r2SCAN+D4 run on trigonal Cu2HfI6 (P-3) finished: unit cell volume = 312.5 Å³, number of atoms in the cell = 9, volume per atom = 34.72 Å³
r2SCAN+D3(BJ) run on La5Ag3 (P4/mmm) finished: cell volume V = 230.8 Å³, number of formula units Z = 1, volume per atom = 28.85 Å³
GGA-PBEsol run on hexagonal SnAl2 (P6222) finished: conventional cell volume = 180.7 Å³, number of formula units Z = 3
r2SCAN meta-GGA run on spinel MgIn2O4 (Fd-3m) finished: unit-cell volume (Z = 8) = 715.1 Å³, volume per atom = 12.77 Å³
SevenNet-l3i5 (machine-learned potential) run on tetragonal K3CrF7 (P4/mbm) finished: unit-cell volume (Z = 2) = 364.4 Å³
HSE06 hybrid DFT run on Zn2Mo3O8 (P63mc) finished: cell volume V (26 atoms) = 284.7 Å³
r2SCAN meta-GGA run on trigonal YbGa2H2 (P-3m1) finished: conventional cell volume = 67.50 Å³, number of atoms in the cell = 5, volume per atom = 13.50 Å³
r2SCAN meta-GGA run on orthorhombic Y3RhGe2 (Pnma) finished: unit-cell volume = 553.4 Å³, number of formula units Z = 4, volume per atom = 23.06 Å³
HISS run on hexagonal Hf6NiAs2 (P-62m) finished: cell volume (9 atoms) = 167.9 Å³, volume per atom = 18.66 Å³
r2SCAN+rVV10 run on Gd2Y2CBr5 (C2/m) finished: cell volume = 521.4 Å³, number of formula units Z = 2
r2SCAN meta-GGA run on tetragonal W3Si4 (I4/mmm) finished: unit cell volume (14 atoms) = 192.4 Å³
r2SCAN meta-GGA run on rhombohedral In2SiB6O12 (R-3) finished: conventional cell volume (hexagonal axes, 63 atoms) = 711.3 Å³